First-principles data

With r²SCAN, we obtain for HgCd$_2$Be$_2$Te$_5$ in R3m, rhombohedral a cell volume V (hexagonal axes, 30 atoms) of 903.8 Å³ and a volume per atom of 30.13 Å³.

With r²SCAN, we obtain for Rh$_3$Ni$_3$Zr$_2$ in Pmmm, orthorhombic a cell volume V of 113.0 Å³, a number of atoms in the cell of 8 and a volume per atom of 14.13 Å³.

Calculations on FeClF$_2$ in Cc, monoclinic with r2SCAN+U yield a cell volume V (Z = 4) of 247.2 Å³.

Calculations on TiP in Fm-3m with HSE12s yield a cell volume V of 119.8 Å³, a number of formula units Z of 4 and a volume per atom of 14.98 Å³.

Calculations on LuRaSi$_4$N$_7$ in P6$_3$mc, hexagonal with r²SCAN yield a cell volume V (26 atoms) of 311.7 Å³.

With r²SCAN, we obtain for Ga$_3$Zn$_2$Ca in P6/mmm, hexagonal a cell volume V of 111.8 Å³ and a number of formula units Z of 1.

Calculations on α-cristobalite SiO$_2$ in P4$_1$2$_1$2, tetragonal with GGA-PBEsol yield a cell volume V (Z = 4) of 179.2 Å³.

With MACE-MPA-0 (machine-learned potential), we obtain for In$_5$CdLi$_6$ in P3m1, trigonal a cell volume V of 238.2 Å³ and a number of formula units Z of 1.

With r²SCAN, we obtain for Zn13VO14 in P3 a cell volume V (28 atoms) of 335.2 Å³.

With r²SCAN, we obtain for KCsI$_2$ in P4/mmm, tetragonal a cell volume V (4 atoms) of 211.6 Å³.

Calculations on cubic Na$_3$SbS$_4$ with rSCAN yield a cell volume V of 368.4 Å³, a number of atoms in the cell of 16 and a volume per atom of 23.02 Å³.

Calculations on V$_2$CuLiMg$_2$O$_8$ in Amm2, orthorhombic with r²SCAN yield a cell volume V (28 atoms) of 303.4 Å³ and a volume per atom of 10.83 Å³.

Calculations on BiAmO3 in C2/m with r²SCAN yield a cell volume V (20 atoms) of 339.2 Å³.

Calculations on Au$_3$Cs$_3$Se$_4$ in C2/m, monoclinic with r2SCAN+rVV10 yield a cell volume V (20 atoms) of 695.6 Å³.

With GFN1-xTB (tight binding), we obtain for AlB$_3$N$_3$P in Imm2, orthorhombic a cell volume V of 178.0 Å³ and a number of atoms in the cell of 16.

Calculations on RuTi$_3$ in P4/mmm, tetragonal with GGA-PBEsol yield a cell volume V of 61.29 Å³ and a number of formula units Z of 1.

Calculations on SnIn$_3$Ag$_{12}$ in Im$\bar{3}$m, cubic with r²SCAN yield a cell volume V of 591.6 Å³ and a number of formula units Z of 2.

With LAK, we obtain for Zn$_2$AgZr in P4/mmm, tetragonal a cell volume V of 74.06 Å³ and a number of formula units Z of 1.

Calculations on CdSb$_2$ in P$\bar{3}$m1, trigonal with r²SCAN yield a cell volume V (3 atoms) of 84.76 Å³ and a volume per atom of 28.25 Å³.

With r²SCAN, we obtain for SnSc$_2$O$_5$ in C2/c, monoclinic a cell volume V (Z = 8) of 842.9 Å³.

With MACE-MPA-0+D3(BJ) (machine-learned potential), we obtain for SnSiO4 in I41md a cell volume V of 243.2 Å³ and a number of atoms in the cell of 24.

With r²SCAN, we obtain for Nb3Co2Si in Fd-3m a cell volume V (96 atoms) of 1383 Å³.

With EAM (force field), we obtain for Cu$_{12}$Pt$_3$Ni in Im$\bar{3}$m, cubic a cell volume V (32 atoms) of 373.6 Å³.

With MEAM (force field), we obtain for Fe$_6$Mn in C2/m, monoclinic a cell volume V (14 atoms) of 166.0 Å³.

Calculations on Ni$_4$Co$_5$WMo$_2$ in Pmm2, orthorhombic with GGA-PBEsol yield a cell volume V of 135.5 Å³ and a number of formula units Z of 1.

Calculations on ZrSrTe$_2$ in P6$_3$/mmc, hexagonal with r2SCAN+rVV10 yield a cell volume V (Z = 2) of 236.1 Å³ and a volume per atom of 29.51 Å³.

With GGA-PBEsol, we obtain for Mg$_5$CaSe$_6$ in C2/m, monoclinic a cell volume V (24 atoms) of 506.5 Å³.

With r2SCAN+rVV10, we obtain for ZrHf$_3$Se$_8$ in R$\bar{3}$m, rhombohedral a cell volume V (hexagonal axes) of 935.3 Å³ and a number of formula units Z of 3.

Calculations on SnAl$_3$ in Pm$\bar{3}$m, cubic with PET-OMAD-S (machine-learned potential) yield a cell volume V of 75.42 Å³ and a number of formula units Z of 1.

Calculations on Mn2Sc3AlO8 in P4332 with r2SCAN+U yield a cell volume V of 654.1 Å³ and a number of formula units Z of 4.

Calculations on ScIrFeB2 in I-4m2 with LDA (remark: doubtful) yield a cell volume V of 108.5 Å³ and a number of atoms in the cell of 10.

With r²SCAN, we obtain for Mg2Pd2Ga3 in C2/m a cell volume V of 237.4 Å³ and a number of atoms in the cell of 14.